Crystal; Space group; Case; Functional; Calculated band gap [eV]
chalcopyrite BCuSe2; I-42d, No. 122; under 6 GPa pressure; r²SCAN; 1.6